DFT-r2SCAN run on monoclinic Ti3Te2Se2 (space group C2/m) finished: spin contribution to the total magnetic moment with SOC = 0.51 μB per formula unit
DFT-r2SCAN run on hexagonal Sc3Zr3IrTe2 (space group P-62m) finished: spin contribution to the total magnetic moment with SOC = 0.00 μB per formula unit
DFT-r2SCAN run on orthorhombic Ba6InSn2 (space group Immm) finished: spin contribution to the total magnetic moment with SOC = 2.26 μB per formula unit
DFT-r2SCAN run on rhombohedral La8RhIr4 (space group R-3m) finished: spin contribution to the total magnetic moment with SOC = 0.59 μB per formula unit